Calculated properties

rVV10 gives monoclinic FI2KSn [P2_1/m] (+1.5% biaxial strain in the (001) plane) a lowest q = 0 optical phonon frequency ν_opt (minus sign if imaginary) of 32.56 cm⁻¹.
DFT (r2SCAN) gives Fr2WOCl5 [I4mm] (+1% biaxial strain in the (001) plane) a lowest q = 0 optical phonon frequency ν_opt (minus sign if imaginary) of 24.23 cm⁻¹.
MACE-MPA-0 (machine-learned potential) predicts that VMo2Mn [F-43m] has a lowest q = 0 optical phonon frequency ν_opt (minus sign if imaginary) of 198.8 cm⁻¹.
EAM (force field) gives Pd2PtCu [P4/mmm] a lowest q = 0 optical phonon frequency ν_opt (minus sign if imaginary) of 95.62 cm⁻¹.
hybrid DFT (HSE06) gives orthorhombic ordered Ga0.8Al0.2P0.8Sb0.2 [Imm2] (-3% biaxial strain in the (001) plane, other dimensions held) a lowest q = 0 optical phonon frequency ν_opt (minus sign if imaginary) of 61.80 cm⁻¹.
CHGNet 0.3.0 (machine-learned potential) gives CoPd3 [P4/mmm] (+1% biaxial strain in the (001) plane) a lowest q = 0 optical phonon frequency ν_opt (minus sign if imaginary) of 68.16 cm⁻¹.
hybrid DFT (HSE06) predicts that Mo2BP [P63/mmc] has a lowest q = 0 optical phonon frequency ν_opt (minus sign if imaginary) of 132.5 cm⁻¹.
DFT (r2SCAN) gives rhombohedral ordered Sn1.5GeSi0.5N4 [R3m] (at 1.5 GPa) a lowest q = 0 optical phonon frequency ν_opt (minus sign if imaginary) of 95.86 cm⁻¹, an orientation-averaged phonon thermal conductivity at 300 K of 20.82 W/m-K, an in-plane (⊥ c) lattice thermal conductivity at 300 K of 19.31 W/m-K, a lattice thermal conductivity in the c direction at 300 K of 23.84 W/m-K and an average lattice thermal conductivity of the isotopically pure crystal at 300 K of 21.64 W/m-K.
PBE0 predicts that monoclinic As2Cs2Ga2O [C2/m] has a lowest q = 0 optical phonon frequency ν_opt (minus sign if imaginary) of 47.00 cm⁻¹.
GFN1-xTB (tight binding) gives cubic GaRh7 [Fm-3m] (+2.4% uniaxial strain along [001], other dimensions held) a lowest q = 0 optical phonon frequency ν_opt (minus sign if imaginary) of 100.4 cm⁻¹.
DFT-PBEsol predicts that orthorhombic BaO4PbSn [Cmcm] has a lowest q = 0 optical phonon frequency ν_opt (minus sign if imaginary) of -117.1 cm⁻¹, a direction-averaged optical dielectric constant of 5.831 and a long-wavelength index of refraction (isotropic average) of 2.415.
DFT-PBEsol predicts that hexagonal Mg3N2 [P6_3/mmc] (-0.75% biaxial strain in the (0001) plane) has a lowest q = 0 optical phonon frequency ν_opt (minus sign if imaginary) of 136.3 cm⁻¹.
SevenNet-l3i5 (machine-learned potential) gives ZrSn2O6 [P-31m] a lowest q = 0 optical phonon frequency ν_opt (minus sign if imaginary) of 95.96 cm⁻¹.
MACE-MPA-0 (machine-learned potential) gives rhombohedral PSc2Se [R-3m] a lowest q = 0 optical phonon frequency ν_opt (minus sign if imaginary) of 145.0 cm⁻¹.
hybrid DFT (HSE06) gives NaGaSTe [Cc] (on the lattice of AgGaSTe) a lowest q = 0 optical phonon frequency ν_opt (minus sign if imaginary) of 31.06 cm⁻¹.
HISS predicts that tetragonal HgZr5 [P4/mmm] has a lowest q = 0 optical phonon frequency ν_opt (minus sign if imaginary) of 71.28 cm⁻¹.